Calculated properties

formula & symmetry & method & onset of direct absorption at 1 per μm [eV] & calculated onset above band gap [eV] & onset of direct absorption at 10 per μm [eV] & direct absorption at 589 nm [per μm] & efficiency of an ideal solar cell 0.5 μm thick by direct absorption [%] \\
\hline
Y3MgAlS7 & P6_3 & r²SCAN shifted to the HSE06 gap & 3.91 & 0.39 & 4.11 & 0.00 & 0.1 \\
Mn2As2O7 & C2/m & r²SCAN+U shifted to the HSE06 gap & 4.21 & 0.74 & 5.09 & 0.00 & 0.3 \\
BeS & P-3m1 & r²SCAN+rVV10 shifted to the HSE06 gap & 5.74 & 1.22 & 6.56 & 0.00 & 0.0 \\
YBiGeO5 & Pbca & r²SCAN shifted to the HSE06 gap & 5.04 & 0.20 & 5.19 & 0.00 & 0.0 \\
Sr3AlSbO7 & I4mm & r²SCAN shifted to the HSE06 gap & 3.53 & 0.67 & 6.22 & 0.00 & 0.8 \\
LiAcO2 & Cmcm & r²SCAN shifted to the HSE06 gap & 5.17 & 1.15 & 6.33 & 0.00 & 0.0 \\
ZrCl4 & Pca2_1 & r²SCAN+rVV10 shifted to the HSE06 gap & 4.88 & 0.03 & 5.04 & 0.00 & 0.0 \\
C8H5Br3FNO & P-1 & r²SCAN+rVV10 shifted to the HSE06 gap & 3.71 & 0.05 & 4.25 & 0.00 & 0.5 \\
BiScO3 & R3c & r²SCAN shifted to the HSE06 gap & 4.36 & 0.07 & 4.48 & 0.00 & 0.0 \\
NaMgNiIO6 & P312 & r²SCAN shifted to the HSE06 gap & 4.63 & 0.83 & 5.72 & 0.00 & 0.0 \\
Bi5O7I & Ibca & r²SCAN shifted to the HSE06 gap+SOC & 3.35 & 0.27 & 3.64 & 0.00 & 2.1 \\
C12H15NO & P21 & r²SCAN+rVV10 shifted to the HSE06 gap & 5.41 & 0.34 & 6.47 & 0.00 & 0.0 \\
Ni2IBr3 & P-3m1 & r²SCAN+U+rVV10 shifted to the HSE06 gap & 3.21 & 0.46 & 3.49 & 0.00 & 3.0 \\
Ba3Sr2CaS6 & C2/m & r²SCAN+rVV10 shifted to the HSE06 gap & 3.50 & 0.36 & 3.70 & 0.00 & 1.1 \\
zircon-type LuVO4 & I4_1/amd & r²SCAN shifted to the HSE06 gap & 4.75 & 0.27 & 5.17 & 0.00 & 0.0 \\
KNa2POS3 & Cm & r²SCAN shifted to the HSE06 gap & 4.80 & 0.53 & 5.53 & 0.00 & 0.0 \\
MnSnBr4 & C2/m & r²SCAN+U+rVV10 shifted to the HSE06 gap & 3.52 & 0.48 & 3.79 & 0.00 & 1.1 \\
BaMg2F6 & P4/mmm & r²SCAN shifted to the HSE06 gap & 9.57 & 0.18 & 10.13 & 0.00 & 0.0 \\
C20H26CoF8N4O10 & P-1 & r²SCAN+rVV10 shifted to the HSE06 gap & 5.85 & 1.06 & 8.08 & 0.00 & 0.0 \\
ScNb(PO4)2(SO4) & Cc & r²SCAN shifted to the HSE06 gap & 4.39 & 0.25 & 4.58 & 0.00 & 0.0 \\
NaScSn2F8 & P-1 & r²SCAN+rVV10 shifted to the HSE06 gap & 5.57 & 0.35 & 5.70 & 0.00 & 0.0 \\
SrTeO3 & R-3 & r²SCAN+rVV10 shifted to the HSE06 gap & 5.12 & 0.40 & 5.38 & 0.00 & 0.0 \\
CsCeZn2Br8 & R-3 & r²SCAN+U shifted to the HSE06 gap & 4.61 & 0.40 & 6.17 & 0.00 & 0.0 \\
RbLaTiS4 & P2_1/m & r²SCAN+rVV10 shifted to the HSE06 gap & 3.33 & 0.20 & 3.53 & 0.00 & 2.1 \\
SiO2 & R-3 & r²SCAN shifted to the HSE06 gap & 9.11 & 1.67 & 9.58 & 0.00 & 0.0 \\
Sr2ZnS3 & Pnma & r²SCAN shifted to the HSE06 gap & 3.65 & 0.28 & 4.28 & 0.00 & 0.6 \\
Rb2CeAcS4 & P2/m & r²SCAN+rVV10 shifted to the HSE06 gap & 3.33 & 0.13 & 5.43 & 0.00 & 1.5 \\
K2SrHfH8 & I-4 & r²SCAN shifted to the HSE06 gap & 3.40 & 0.13 & 4.23 & 0.00 & 1.6 \\
FeGeSbO6 & P42nm & r²SCAN+U shifted to the HSE06 gap & 3.89 & 0.38 & 4.10 & 0.00 & 0.1 \\
C13H15BrO3 & P21 & r²SCAN+rVV10 shifted to the HSE06 gap & 4.43 & 0.07 & 4.46 & 0.00 & 0.0 \\
C6H8CdClO3P & C2/c & r²SCAN+rVV10 shifted to the HSE06 gap & 4.86 & 0.18 & 4.99 & 0.00 & 0.0 \\
Rb2SeCl4 & I4/mmm & r²SCAN+rVV10 shifted to the HSE06 gap & 4.71 & 1.34 & 4.75 & 0.00 & 0.6 \\